Compound & Symmetry & Theory & Result \\
\hline
TaSrSe$_{2}$ & P-6m2, No. 187 & r²SCAN & unit cell volume (Z = 1) 106.2 Å³ \\
MgPt$_{2}$Si$_{2}$ & P2$_{1}$/m, No. 11 & r²SCAN & unit cell volume (Z = 2) 175.5 Å³ \\
Al2BP2As & I-4m2 & PET-OMat-S (machine-learned potential) & unit cell volume 220.2 Å³; number of formula units Z 2; volume per atom 18.35 Å³ \\
ScIn$_{2}$YN$_{4}$ & C2/m, No. 12 & GGA-PBEsol & unit cell volume (Z = 2) 202.4 Å³ \\
TaRuN$_{2}$ & Pmm2, No. 25 & HSE & unit cell volume 44.42 Å³; number of formula units Z 1; volume per atom 11.11 Å³ \\
Cd$_{2}$Hg$_{2}$S$_{3}$Se & Pmm2, No. 25 & GGA-PBE & unit cell volume (8 atoms) 219.5 Å³ \\
SrPt$_{2}$Zn$_{3}$ & P6/mmm, No. 191 & HSE & unit cell volume 112.3 Å³; number of formula units Z 1; volume per atom 18.71 Å³ \\
Ga$_{3}$AlP$_{2}$Sb$_{2}$ & R3m, No. 160 & DFT-LDA & unit cell volume (hexagonal axes) 570.5 Å³; number of atoms in the cell 24 \\
Li$_{2}$MgBr$_{4}$ & Cmmm, No. 65 & rVV10 & unit cell volume 329.2 Å³; number of atoms in the cell 14 \\
HfMo4N4 & I4/m & r²SCAN & unit cell volume 199.3 Å³; number of formula units Z 2; volume per atom 11.07 Å³ \\
Ta2Nb2AsP7 & P1 & GGA-PBEsol & unit cell volume 190.3 Å³; number of atoms in the cell 12; volume per atom 15.86 Å³ \\
Ag3Al4 & I4mm & r²SCAN & unit cell volume 229.3 Å³; number of formula units Z 2; volume per atom 16.38 Å³ \\
GeSe2 & P42/nmc & HSE06+D3 & unit cell volume 146.9 Å³; number of formula units Z 2 \\
Ca$_{2}$LaSi$_{6}$ & P6/mmm, No. 191 & r²SCAN & unit cell volume 187.7 Å³; number of formula units Z 1; volume per atom 20.85 Å³ \\
Sn3Te2Se & R32 & GGA-PBEsol & unit cell volume (hexagonal axes) 524.5 Å³; number of atoms in the cell 18 \\
CdZn$_{2}$O$_{3}$ & I4/mmm, No. 139 & r²SCAN & unit cell volume (12 atoms) 133.0 Å³ \\